PBE+U predicts that Na4Cr2O5 (Fddd) has a unit cell volume (Z = 8) of 1115 Å³.

r²SCAN+rVV10 predicts that AsLaSrTe (P4/nmm, no. 129) has a unit cell volume of 263.1 Å³ and a number of formula units Z of 2.

GGA-PBEsol predicts that HgIn₄Sb₄Se (R3m, no. 160) has a unit cell volume (hexagonal axes, Z = 3) of 1009 Å³ and a volume per atom of 33.63 Å³.

r²SCAN gives dimagnesium plumbide (Fm3̄m, no. 225) a unit cell volume of 322.6 Å³ and a number of formula units Z of 4.

PET-OMat-S (machine-learned potential) predicts that sodium azide (R3̄m, no. 166) has a unit cell volume (hexagonal axes, 12 atoms) of 182.5 Å³ and a volume per atom of 15.21 Å³.

r²SCAN+rVV10 gives potassium hexabromostannate(IV) (P4/mnc, no. 128) a unit cell volume of 571.7 Å³ and a number of formula units Z of 2.

HSE gives Nb2Ga (P-62m) a unit cell volume (Z = 3) of 154.4 Å³.

r²SCAN predicts that AcSbTe (I4/mmm, no. 139) has a unit cell volume (12 atoms) of 411.8 Å³.